First-principles data

Within r²SCAN, Zr₂RuGa₃ [#194] is found to have a bulk modulus K of 151 GPa. Within r²SCAN, La5Bi2O12 [C2/m] is found to have a bulk modulus K of 121 GPa. Pb₃Sn₂STe₄ [#160] was studied in GGA-PBEsol, where its bulk modulus K equals 48 GPa. Sc₆V₂₄C₂₅ [#83] was studied in r²SCAN, where its bulk modulus K equals 236 GPa. CsAuPSe₂S [#12] was studied in r2SCAN+rVV10, where its bulk modulus K equals 18 GPa. MgV47N24 [Cm] was studied in GGA-PBEsol, where its bulk modulus K equals 284 GPa. Ni(NO₃)₂ [#148] was studied in r2SCAN+U, where its bulk modulus K equals 51 GPa. Ta7Ir6 [R-3m] was studied in r²SCAN, where its bulk modulus K equals 284 GPa.